Calculated properties

compound, space group, method, result
CsAg2TiCl8, P-1, HSE, largest absolute integrated magnetization in any Ag atomic sphere 0.20 Bohr magnetons; largest absolute integrated magnetization in any Cl atomic sphere 0.17 Bohr magnetons
Mg₁₇AgAl₁₁, Cm, r²SCAN, modulus of rigidity (G) 27 GPa; elastic modulus (E) 70 GPa
Ti₁₀C₉, C2/c, r²SCAN, density of states at the Fermi energy 0.25 per eV per atom
RbKIn₂I₄, P2/m, r²SCAN+rVV10, average atomic basin volume of rubidium from Bader analysis 29.6 Å3; average atomic basin volume of potassium from Bader analysis 23.4 Å3; average atomic basin volume of indium from Bader analysis 33.4 Å3; average atomic basin volume of iodine from Bader analysis 57.4 Å3